{"formula": "a-AlN", "case": "Ti_i center", "xc": "HSE06 hybrid DFT", "remark": "this method failed its lab check in oxides; a learned potential made the glass", "standard deviation of the thermodynamic transition level ε(+3/+2) with respect to the VBM, over sites [eV]": 0.35, "standard deviation of the thermodynamic transition level ε(+2/+1) with respect to the VBM, over sites [eV]": 0.41, "standard deviation of the thermodynamic transition level ε(+1/0) with respect to the VBM, over sites [eV]": 0.29, "standard deviation of the thermodynamic transition level ε(+2/0) with respect to the VBM, over sites [eV]": 0.25}
{"formula": "rhombohedral AgFe(CO3)2", "sg": "R-3", "case": "600 K", "xc": "r2SCAN+U", "third-order anharmonic force in classically sampled thermal configurations as a percent of the harmonic force": 20, "percentage share of four-phonon interactions in the scattering of heat-conducting phonons": 26, "wave-like tunneling share of κ_L in percent": 24}
{"formula": "rhombohedral Sr2BiIn3O8 (strontium bismuth indium oxide)", "sg": "R3m", "xc": "r2SCAN meta-GGA", "remark": "signs depend on the cell's orientation", "electronic EO coefficient r33^el [pm/V]": -2.61, "electronic EO coefficient r13^el [pm/V]": -0.38, "electronic EO coefficient r22^el [pm/V]": -0.24, "electronic EO coefficient r51^el [pm/V]": -0.39}
{"formula": "orthorhombic tin(II) telluride (SnTe)", "sg": "Cmcm", "xc": "r2SCAN+rVV10", "number of electrons in occupied 5s states per Sn atom": 1.9, "occupied Sn 5s band center relative to the Fermi level [eV]": -6.40, "number of electrons in occupied 5p states per Sn atom": 2.0, "number of electrons in occupied 5s states per Te atom": 1.8, "occupied Te 5s band center relative to the Fermi level [eV]": -11.37, "number of electrons in occupied 5p states per Te atom": 4.3}
{"formula": "rhombohedral CsYTe3O8", "sg": "R-3", "xc": "r2SCAN meta-GGA", "theoretical lowest direct bandgap including spin-orbit interaction [eV]": 3.87}
{"formula": "orthorhombic TaW2Co2NiB3", "sg": "Pnma", "case": "(0 1 1) surface, treated as non-magnetic", "xc": "r2SCAN meta-GGA", "work function Φ [eV]": 4.82}
{"formula": "orthorhombic K2OsCOBr5", "sg": "Pnma", "xc": "r2SCAN+rVV10", "average Bader charge of K [e]": 0.87, "average Bader charge of Os [e]": 1.11, "average Bader charge of C [e]": 0.96, "average Bader charge of O [e]": -1.21, "average Bader charge of Br [e]": -0.52}
{"formula": "triclinic Zn4AuP7 (zinc gold phosphide)", "sg": "P1", "case": "dopant pair: middle", "xc": "PET-OMat-S (machine-learned potential)", "pair binding energy (negative = bound) [eV]": -0.098}
{"formula": "cubic Zn4Se3S", "sg": "P-43m", "case": "Se_Zn center, at the chemical potential limit most favorable to the defect", "xc": "r2SCAN with HSE06 band edges", "remark": "further charges may be stable", "defect formation energy at mid-gap [eV]": 1.80}
{"formula": "trigonal Ca3Li2Zn2P4 (calcium lithium zinc phosphide)", "sg": "P-3m1", "xc": "DFT (PBEsol)", "Debye characteristic temperature from elastic data [K]": 471.9}
{"formula": "Cu3TiTe4", "sg": "P-43m", "xc": "r2SCAN+rVV10", "number of electrons in occupied 5p states per Te atom": 4.5, "occupied Te 5p band center relative to the Fermi level [eV]": -2.61}
{"formula": "C3H3NO2S2", "sg": "P21/c", "xc": "r2SCAN + spin-orbit coupling", "spin splitting of the valence band [meV]": 0.00, "valence-band spin-splitting coefficient α [eV Å]": 0.00, "spin-splitting energy ΔE (CB) [meV]": 0.00, "conduction band spin splitting parameter α_c [eV Å]": 0.00}
{"formula": "tetragonal TiGeO4", "sg": "I-4m2", "xc": "r2SCAN meta-GGA", "energy above the ground-state hull [meV/atom]": 57, "crystal binding energy relative to isolated atoms [eV atom⁻¹]": 5.84, "ρ [g/cm³]": 4.65}
{"formula": "Mg3Pd6Ag2Au", "sg": "C2/m", "case": "-0.8% biaxial strain in the (001) plane", "xc": "EAM (force field)", "remark": "doubtful: it relaxed to a cell whose proportions differ from the given one's by over 8%", "lowest Γ-point phonon frequency excluding acoustic modes (imaginary reported as negative) [1/cm]": 54.35}
{"formula": "orthorhombic CuZnRhO4 (copper zinc rhodium oxide)", "sg": "Imma", "xc": "r2SCAN+U", "on-site magnetic moment m_Cu [Bohr magnetons]": 0.63, "on-site magnetic moment m_Rh [Bohr magnetons]": -0.43}
{"formula": "tetragonal Mg2Be4CO4", "sg": "I4/mmm", "xc": "r2SCAN, from the elastic constants", "longitudinal elastic wave velocity of the polycrystalline aggregate [km s⁻¹]": 9.88, "polycrystalline transverse sound velocity [km s⁻¹]": 6.24, "Θ_D (elastic) [K]": 983}